{"compound": "CdHgSe₂", "space_group": "I-42d, tetragonal", "method": "r2SCAN+rVV10", "bulk elastic modulus [GPa]": 54}